Hf3N4 (C2/m), (001) surface, ending in N over Hf / r²SCAN / average surface stress (f_xx + f_yy)/2 (positive in tension): -0.7 N/m